## PdAu₂Bi₂ (#12)
r²SCAN results
density: 13.8 g cm⁻³

## Rb5TlSe4 (Pmmn)
r2SCAN+rVV10 results
density: 3.70 g cm⁻³
formation energy ΔEcp relative to the most competing phases: 62 meV atom⁻¹
cohesion energy: 2.80 eV per atom

## amorphous indium-antimony-selenium (18 at.% In, 6 at.% Sb and 76 at.% Se)
r2SCAN+rVV10 results
remark: a learned potential made the glass
density: 5.01 g cm⁻³

## amorphous arsenic-selenium (31 at.% As and 69 at.% Se)
r2SCAN+rVV10 results
remark: a learned potential made the glass
density: 4.392 g cm⁻³
E: 14.874 GPa
average atomic coordination: 2.317
mean bond length: 2.414 angstrom
formation energy relative to the pure elements: -0.006 eV per atom

## Zn3WO5 (P1)
r²SCAN results
density: 7.18 g cm⁻³
formation energy ΔEcp relative to the most competing phases: 70 meV atom⁻¹
cohesion energy: 4.69 eV per atom
electronic density of states at the Fermi level N(EF): 0.03 per eV per atom

## Ca₃CdZrTi₃O₁₂ (#3)
r²SCAN results
density: 4.70 g cm⁻³
formation energy ΔEcp relative to the most competing phases: 33 meV atom⁻¹
cohesion energy: 6.30 eV per atom

## amorphous silver-germanium-selenium-sulfur (11 at.% Ag, 20 at.% Ge, 47 at.% Se and 22 at.% S)
r2SCAN+rVV10 results
remark: a learned potential made the glass
density: 4.375 g cm⁻³
E: 19.461 GPa
average atomic coordination: 2.913
mean bond length: 2.428 angstrom
formation energy relative to the pure elements: -0.111 eV per atom

## MnF₃ (#62)
r2SCAN+U+rVV10 results
density: 3.71 g cm⁻³
lab value: MnF3 (triclinic, distorted rhombohedral, P-1): density = 3.66 g/cm³ (powder, X-ray diffraction)

## TaMoCN (#25)
r²SCAN results
density: 11.88 g cm⁻³
mean nearest-neighbour (NN) spacing: 2.206 angstrom
a: 2.845 angstrom
cell parameter along the b axis: 2.938 angstrom
lattice parameter c: 5.068 angstrom
mean bond length between the Mo site and its 6 nearest neighbours: 2.214 angstrom

## InRe₃N₆ (#182)
r²SCAN results
density: 10.67 g cm⁻³
formation energy ΔEcp relative to the most competing phases: -89 meV atom⁻¹
cohesion energy: 5.53 eV per atom

## amorphous Al-doped TeO₂ (11 cation % Al)
r2SCAN+rVV10 results
remark: a learned potential made the glass
density: 5.335 g cm⁻³
E: 45.835 GPa
mean coordination of the cations: 4.005
mean bond length: 1.932 angstrom
formation energy relative to the pure elements: -1.281 eV per atom

## YbF₂ (#136)
r²SCAN results
density: 6.92 g cm⁻³
formation energy ΔEcp relative to the most competing phases: 103 meV atom⁻¹
cohesion energy: 5.18 eV per atom
lab value: YbF2 (cubic, Fm-3m): density = 7.985 g/cm³

## Ti₄Fe₈Sn₃Sb (#221)
r²SCAN results
density: 8.10 g cm⁻³
formation energy ΔEcp relative to the most competing phases: 81 meV atom⁻¹
cohesion energy: 4.40 eV per atom
electronic density of states at the Fermi level N(EF): 0.45 per eV per atom

## amorphous Si91Y9 oxide
a learned potential results
density: 2.419 g cm⁻³
atom density: 66.409 atoms/nm³
average cation CN: 4.164

## UNiC₂ (#129)
r²SCAN results
density: 11.8 g cm⁻³

## Li4Cr5F30 (P-1)
r2SCAN+U+rVV10 results
density: 3.27 g cm⁻³
formation energy ΔEcp relative to the most competing phases: 2 meV atom⁻¹

## amorphous Ta-Ti-Nb-Si-O (cation ratio Ta:Ti:Nb:Si = 53:28:11:8)
r2SCAN+rVV10 results
remark: a learned potential made the glass
density: 6.028 g cm⁻³
E: 92.676 GPa
mean coordination of the cations: 5.472
mean bond length: 1.932 angstrom
formation energy relative to the pure elements: -3.059 eV per atom

## amorphous cobalt-iron-boron (38 at.% Co, 37 at.% Fe and 25 at.% B)
r²SCAN results
remark: a learned potential made the glass
density: 7.720 g cm⁻³
average atomic coordination: 12.175
mean bond length: 2.411 angstrom
formation energy relative to the pure elements: -0.022 eV per atom

## Mg2FeGaMo2O8 (Imm2)
r2SCAN+U results
density: 5.29 g cm⁻³
formation energy ΔEcp relative to the most competing phases: -2 meV atom⁻¹

## CdGa₄S₇ (#5)
r²SCAN results
density: 3.82 g cm⁻³
formation energy ΔEcp relative to the most competing phases: 10 meV atom⁻¹
cohesion energy: 3.56 eV per atom

## Mg₃Te₂Se (#9)
r²SCAN results
density: 3.62 g cm⁻³
formation energy ΔEcp relative to the most competing phases: 13 meV atom⁻¹
cohesion energy: 3.22 eV per atom

## AgAuGa2Se4 (I-4)
r2SCAN+rVV10 results
density: 6.50 g cm⁻³

## As₂TeS₂ (#14)
r2SCAN+rVV10 results
density: 4.38 g cm⁻³
cohesion energy: 3.08 eV per atom

## Ru₃Ir (#194)
r²SCAN results
density: 15.06 g cm⁻³
formation energy ΔEcp relative to the most competing phases: -10 meV atom⁻¹
cohesion energy: 6.56 eV per atom
electronic density of states at the Fermi level N(EF): 0.74 per eV per atom

## rhombohedral CaC₆
r²SCAN results
density: 2.57 g cm⁻³
formation energy ΔEcp relative to the most competing phases: 37 meV atom⁻¹
cohesion energy: 6.89 eV per atom
electronic density of states at the Fermi level N(EF): 0.20 per eV per atom

## amorphous Zr-Ta-Al-Hf-O (cation ratio Zr:Ta:Al:Hf = 32:27:26:15)
r2SCAN+rVV10 results
remark: a learned potential made the glass
density: 6.496 g cm⁻³
E: 125.978 GPa
mean coordination of the cations: 5.842
mean bond length: 2.023 angstrom
formation energy relative to the pure elements: -3.362 eV per atom

## Sn₂C (#63)
r²SCAN results
density: 5.77 g cm⁻³
formation energy ΔEcp relative to the most competing phases: 360 meV atom⁻¹
cohesion energy: 4.35 eV per atom
electronic density of states at the Fermi level N(EF): 0.32 per eV per atom

## amorphous germanium-antimony-selenium (11 at.% Ge, 30 at.% Sb and 59 at.% Se)
r2SCAN+rVV10 results
remark: a learned potential made the glass
density: 4.899 g cm⁻³
E: 17.959 GPa
average atomic coordination: 2.553
mean bond length: 2.568 angstrom
formation energy relative to the pure elements: -0.178 eV per atom

## Y₂Co₃Ge₅ (#72)
r²SCAN results
density: 7.40 g cm⁻³

## BaFe₃(CO₃)₄ (#146)
r2SCAN+U results
density: 3.99 g cm⁻³

## amorphous (Al₀.₆₆Y₀.₃₄)₂O₃
r2SCAN+rVV10 results
remark: a learned potential made the glass
density: 3.940 g cm⁻³
E: 123 GPa
mean coordination of the cations: 5.14
mean bond length: 2.023 angstrom
formation energy relative to the pure elements: -3.45 eV per atom

## amorphous NiTi
r²SCAN results
remark: a learned potential made the glass
density: 6.54 g cm⁻³